Simulation summary

r2SCAN+rVV10 with HSE06 band edges gives cubic HfO₂ (110) on top of cubic CaO (100) a hole barrier from HfO₂ into CaO of 0.0384 eV and an electron barrier from CaO into HfO₂ of 0.159 eV.
DFT-r2SCAN predicts that La2Ni3ZnSn4 in P-4m2 has a ρλ along the worst axis of 26.8 ×10⁻¹⁶ Ω m².